With DFT (r2SCAN), we obtain for Ru2TaIn (space group P4/mmm, No. 123) a ruthenium 4d occupation number per atom of 7.4, a mean energy of the filled ruthenium 4d states measured from the Fermi level of -2.85 eV, a tantalum 5d occupation number per atom of 3.7, a mean energy of the filled tantalum 5d states measured from the Fermi level of -3.54 eV, an indium 5s occupation number per atom of 0.9 and a mean energy of the filled indium 5s states measured from the Fermi level of -7.44 eV.